DFT results

Pb9TiO11 [P4]
functional: r²SCAN+rVV10
bulk modulus: 34 GPa